Computed values

germanium disulphide (space group Pc), substitutional boron on the germanium site (site 5 of 6), site fraction 1/12 by DFT-LDA -> calculated largest Eg near the Fermi energy 1.904 eV, calculated HOMO-LUMO gap 0.108 eV; vs experiment: undoped GeS2 (phase not stated): band gap = 3.4 eV
TaAlPb2O6 (space group Fm-3m), neutral lead-site vacancy, periodic cell with 30 atoms by CAM-B3LYP (remark: doubtful) -> calculated largest Eg near the Fermi energy 4.410 eV
GaSrF5 (space group C2/c), substitutional sulfur on the fluorine site (site 3 of 3), site fraction 1/20 by DD-RSH-CAM (remark: doubtful) -> calculated largest Eg near the Fermi energy 5.983 eV
Ga3Cu3Se2Te4 (space group Cc), substitutional antimony on the selenium site (site 1 of 2), site fraction 1/4 by AM05 -> calculated largest Eg near the Fermi energy 0.202 eV, calculated HOMO-LUMO gap 0.000 eV